{"formula": "In₁₇Sn₉Se₇₄ glass", "xc": "r2SCAN with HSE06's shift", "remark": "a learned potential made the glass", "n (λ = 1550 nm)": 3.036}
{"formula": "Ge₂₈Se₃₇S₃₅ glass", "xc": "r2SCAN with HSE06's shift", "remark": "a learned potential made the glass", "n (λ = 1550 nm)": 2.221}